First-principles data

Within r2SCAN and r2SCAN+rVV10, tetragonal Bi2Ba4O (I4mm) is found to have a highest polar longitudinal frequency of 244 cm-1.
Within r2SCAN and r2SCAN+rVV10, cristobalite-like germanium(IV) selenide (I-42d) is found to have a highest polar longitudinal frequency of 305 cm-1.
orthorhombic SrRbCl3 (Pnma) was studied in r2SCAN and r2SCAN+rVV10, where its highest polar longitudinal frequency equals 262 cm-1.
monoclinic PbPdSiP4O14 (P2_1/m) was studied in r2SCAN meta-GGA, where its highest polar longitudinal frequency equals 1269 cm-1.
scheelite-type rubidium perrhenate was studied in r2SCAN meta-GGA, where its highest polar longitudinal frequency equals 970 cm-1.
hexagonal La3TeO9B (P6_3) was studied in r2SCAN meta-GGA, where its highest polar longitudinal frequency equals 1336 cm-1.
monoclinic Cs4Sb2O5 (Cm) was studied in r2SCAN and r2SCAN+rVV10, where its highest polar longitudinal frequency equals 727 cm-1.
Within r2SCAN meta-GGA, tetragonal ZnSr2Ge2O7 (P-42_1m) is found to have a highest polar longitudinal frequency of 863 cm-1.
Within r2SCAN and r2SCAN+rVV10, tetragonal BeCu2GeTe4 (I-4) is found to have a highest polar longitudinal frequency of 451 cm-1.
trigonal RuBaTeO6 (P312) was studied in r2SCAN and HSE06, where its highest polar longitudinal frequency equals 701 cm-1.
Within r2SCAN and r2SCAN+rVV10, triclinic Al2MgTeSe3 (P1) is found to have a highest polar longitudinal frequency of 393 cm-1.
Within r2SCAN and r2SCAN+rVV10, tetragonal BiCa2Ba2SbO (I4mm) is found to have a highest polar longitudinal frequency of 330 cm-1.
1111-type FeCaAsF was studied in r2SCAN and PBEsol+U, where its highest polar longitudinal frequency equals 417 cm-1.
rhombohedral BiYbBa2O6 (R-3) was studied in r2SCAN and PBEsol+U, where its highest polar longitudinal frequency equals 634 cm-1.
trigonal RbGeIO6 (P312) was studied in r2SCAN meta-GGA, where its highest polar longitudinal frequency equals 746 cm-1.
triclinic CoSeO4·5H2O (P-1) was studied in r2SCAN+U+rVV10 and HSE06, where its highest polar longitudinal frequency equals 3668 cm-1.